{"compound": "tetragonal TaCoRh6", "space_group": "P4/mmm", "method": "PBEsol+DMFT", "electronic heat capacity coefficient γ [mJ/(mol K²)]": 59.656}
{"compound": "rhombohedral Sn4BiSb2", "space_group": "R-3m", "method": "r2SCAN+rVV10", "energy above hull [meV/atom]": 36, "cohesive energy [eV/atom]": 3.12, "states at Fermi level [per eV per atom]": 0.33, "unenhanced Sommerfeld coefficient [mJ/(mol K²)]": 5.46, "density [g/cm³]": 7.43, "formation energy with spin-orbit coupling [eV/atom]": 0.032}
{"compound": "orthorhombic Sc4SiCBi", "space_group": "Cmcm", "method": "DFT (r2SCAN)", "energy above hull [meV/atom]": 38, "cohesive energy [eV/atom]": 5.16, "states at Fermi level [per eV per atom]": 0.69, "unenhanced Sommerfeld coefficient [mJ/(mol K²)]": 11.41, "density [g/cm³]": 5.01, "formation energy with spin-orbit coupling [eV/atom]": -0.767}
{"compound": "monoclinic Mg3In4Sn", "space_group": "C2/m", "method": "DFT (r2SCAN)", "energy above hull [meV/atom]": 63, "cohesive energy [eV/atom]": 2.33, "states at Fermi level [per eV per atom]": 0.39, "unenhanced Sommerfeld coefficient [mJ/(mol K²)]": 7.36, "density [g/cm³]": 5.68, "formation energy with spin-orbit coupling [eV/atom]": -0.078}
{"compound": "orthorhombic Pd3PtBi2", "space_group": "Immm", "method": "DFT (r2SCAN)", "energy above hull [meV/atom]": 62, "cohesive energy [eV/atom]": 3.95, "states at Fermi level [per eV per atom]": 0.59, "unenhanced Sommerfeld coefficient [mJ/(mol K²)]": 8.28, "density [g/cm³]": 13.42, "formation energy with spin-orbit coupling [eV/atom]": -0.126}
{"compound": "cubic NaHgBi", "space_group": "F-43m", "method": "r2SCAN+rVV10", "energy above hull [meV/atom]": 75, "cohesive energy [eV/atom]": 1.67, "states at Fermi level [per eV per atom]": 0.11, "unenhanced Sommerfeld coefficient [mJ/(mol K²)]": 0.81, "density [g/cm³]": 8.14, "formation energy with spin-orbit coupling [eV/atom]": -0.231}
{"compound": "HfV2C2", "space_group": "R-3m", "method": "PBEsol+DMFT", "electronic heat capacity coefficient γ [mJ/(mol K²)]": 6.115}
{"compound": "B2 ScAl", "method": "DFT (r2SCAN)", "mean linear thermal expansion coefficient at 300 K [10⁻⁶/K]": 12.22, "mean Grüneisen parameter at 300 K": 1.525, "heat capacity at constant pressure at 300 K [J/(mol K)]": 46.34, "entropy at 298.15 K [J/(mol K)]": 52.94}
{"compound": "La2Ni4CuGe3", "space_group": "P-4m2", "method": "DFT (r2SCAN)", "energy above hull [meV/atom]": 3, "cohesive energy [eV/atom]": 4.79, "states at Fermi level [per eV per atom]": 0.67, "unenhanced Sommerfeld coefficient [mJ/(mol K²)]": 15.7, "density [g/cm³]": 7.84}
{"compound": "Ba5Ge3F", "space_group": "I4/mcm", "method": "DFT (r2SCAN)", "energy above hull [meV/atom]": 11, "cohesive energy [eV/atom]": 3.77, "states at Fermi level [per eV per atom]": 0.64, "unenhanced Sommerfeld coefficient [mJ/(mol K²)]": 13.68, "density [g/cm³]": 5.09}
{"compound": "orthorhombic Y3P2Se", "space_group": "Immm", "method": "DFT (r2SCAN)", "energy above hull [meV/atom]": 0.0, "cohesive energy [eV/atom]": 5.62, "states at Fermi level [per eV per atom]": 0.25, "unenhanced Sommerfeld coefficient [mJ/(mol K²)]": 3.54, "density [g/cm³]": 4.86}
{"compound": "monoclinic IrO2F", "space_group": "Cc", "method": "DFT (r2SCAN)", "isochoric heat capacity (50 K) [J/(mol K)]": 10.0, "isochoric heat capacity (100 K) [J/(mol K)]": 29.2, "isochoric heat capacity (200 K) [J/(mol K)]": 59.2, "isochoric heat capacity (298 K) [J/(mol K)]": 74.8, "isochoric heat capacity (600 K) [J/(mol K)]": 92.0, "isochoric heat capacity (1000 K) [J/(mol K)]": 96.8}